We ran SevenNet-0 (machine-learned potential) on AlNZr₂ in R3̄m and found that its unit cell volume (hexagonal axes) is 200.6 Å³, its number of atoms in the cell is 12 and its volume per atom is 16.71 Å³.

When NiCr2O4 in Fd-3m is calculated with rigid-ion Morse (force field), the unit cell volume (Z = 8) is 587.9 Å³.

We ran LDA on CuAu-type CuInS₂ and found that its unit cell volume (4 atoms) is 80.41 Å³.

When Zr2Ag in Cmmm is calculated with PET-OMAD-S (machine-learned potential), the unit cell volume (Z = 4) is 239.4 Å³.

When MoRu₂V₃ in P4/mmm is calculated with r²SCAN, the unit cell volume is 82.02 Å³, the number of atoms in the cell is 6 and the volume per atom is 13.67 Å³.

We ran r²SCAN on Cu₂In₃La₃Pd in P6̄2m and found that its unit cell volume (Z = 1) is 214.8 Å³ and its volume per atom is 23.87 Å³.

When ILaO in P4/nmm is calculated with PBEsol, the unit cell volume is 155.5 Å³ and the number of atoms in the cell is 6.

We ran MACE-MPA-0 (machine-learned potential) on D019 Mn3Ga in P63/mmc and found that its unit cell volume is 99.75 Å³ and its number of formula units Z is 2.

We ran PBE on perovskite F₃KZn in Pm3̄m and found that its unit cell volume (5 atoms) is 70.60 Å³.

We ran PBE on IrPdPt₂Si₄ in Pm and found that its unit cell volume is 120.3 Å³, its number of atoms in the cell is 8 and its volume per atom is 15.03 Å³.

We ran r²SCAN on B₁₆Pb₃Zr₁₀ in P3m1 and found that its unit cell volume is 370.9 Å³ and its number of formula units Z is 1.

We ran PBE on fluorite-type F₂Mg and found that its unit cell volume is 123.8 Å³, its number of atoms in the cell is 12 and its volume per atom is 10.32 Å³.

We ran PBEsol+D3(BJ) on InAl4BiSb4 in Cm and found that its unit cell volume is 604.4 Å³, its number of formula units Z is 2 and its volume per atom is 30.22 Å³.

We ran PBE on PbSi2 in I-4m2 and found that its unit cell volume (12 atoms) is 321.6 Å³.

When AlPd₆Pt₂ in C2/m is calculated with r²SCAN, the unit cell volume (Z = 2) is 266.8 Å³.

We ran r²SCAN on AlIn₃Pd₄ in Pm3̄m and found that its unit cell volume is 154.0 Å³, its number of formula units Z is 1 and its volume per atom is 19.25 Å³.

When As₂BiLa₄Te in P1̄ is calculated with PET-OMat-S (machine-learned potential), the unit cell volume (Z = 2) is 520.6 Å³.

We ran PBEsol on Fe3Al2Sn in P-3m1 and found that its unit cell volume (6 atoms) is 75.12 Å³.

We ran r²SCAN on La4CuMn3P3O4Te in P4/nmm and found that its unit cell volume (Z = 2) is 603.8 Å³.

When Cu₂O₂PbS₂Sr in P3m1 is calculated with r²SCAN+rVV10, the unit cell volume is 143.8 Å³ and the number of formula units Z is 1.

We ran PET-OMAD-S (machine-learned potential) on CZr in R3̄m and found that its unit cell volume (hexagonal axes) is 199.0 Å³ and its number of formula units Z is 6.

When TiAl5TaRe2 in Cm is calculated with PET-OMat-S (machine-learned potential), the unit cell volume (18 atoms) is 278.6 Å³.

We ran B3LYP on CsLiO₄S in Pnma and found that its unit cell volume (Z = 4) is 477.7 Å³.

When Cu₄GeLa₂Sn₃ in P4̄m2 is calculated with r²SCAN, the unit cell volume is 207.0 Å³, the number of formula units Z is 1 and the volume per atom is 20.70 Å³.